monoclinic HfO2, defect pair of an Al substitutional on Hf and a Zr substitutional on Hf / PBE0 / transition level above valence band (0/-1) 1.20 eV
ZnYAsO [P4/nmm], C substitutional on As / HSE06 hybrid DFT / transition level above valence band (0/-1) 0.00 eV / transition level below conduction band (0/-1) 1.79 eV
CaTe2O5 [P2_1/c], Ni substitutional on Te, site 4e at 0.35 0.14 0.49 / r2SCAN with HSE06 band edges / transition level above valence band (+2/+1) 0.79 eV / transition level below conduction band (+2/+1) 3.92 eV / transition level above valence band (+1/-1) 1.48 eV / transition level below conduction band (+1/-1) 3.24 eV / transition level above valence band (-1/-2) 2.37 eV / transition level below conduction band (-1/-2) 2.35 eV
La3AgSiS7 [P63], S vacancy, site 6c at 0.12 0.59 0.77 / HSE06 hybrid DFT (remark: further charges may be stable) / transition level above valence band (+2/0) 1.64 eV / transition level below conduction band (+2/0) 1.15 eV